DFT results

orthorhombic Li2CoSiO4 (No. 33)
functional: r2SCAN+U
volume: 10.3 Å³ per atom

pyrite-type SiO2 (No. 205), at 1.5 gigapascals
functional: PBE0
lowest optical phonon at the zone centre (negative if imaginary): 345.6 cm⁻¹

Nb5O7 (P4/mmm)
functional: DFT-r2SCAN
shear modulus: 102 GPa
Young's modulus: 266 GPa

crystalline Mo3HfC4 deposited on HfO2, with 7 interfacial O atoms per nm²
functional: r2SCAN with HSE06 band edges
remark: a learned potential made the glass; doubtful
hole barrier: 3.619 eV